chalcopyrite CdSiSb2 was studied in r2SCAN + SOC (remark: The undoped crystal's own electrons and holes change the coefficient by 10 μV/K or more up to 10¹⁹ per cm³ at 900 K, and the second set's often at heavier doping and lower temperature too. Those values hang on the gap, and on giving electrons and holes the same relaxation time. r2SCAN usually makes a gap too narrow. HSE06 gives these bands a gap of 0.84 eV), where its conductivity-to-relaxation-time ratio (undoped, a direction, 300 K) equals 2.3e-05 ×10¹⁸ per Ω m s, its conductivity-to-relaxation-time ratio (undoped, a direction, 600 K) equals 0.011 ×10¹⁸ per Ω m s, its conductivity-to-relaxation-time ratio (undoped, a direction, 900 K) equals 0.15 ×10¹⁸ per Ω m s, its ratio of c-axis electrical conductivity to relaxation time at room temperature without doping equals 3.4e-05 ×10¹⁸ per Ω m s, its ratio of c-axis electrical conductivity to relaxation time at 600 K without doping equals 0.014 ×10¹⁸ per Ω m s and its ratio of c-axis electrical conductivity to relaxation time at 900 K without doping equals 0.17 ×10¹⁸ per Ω m s.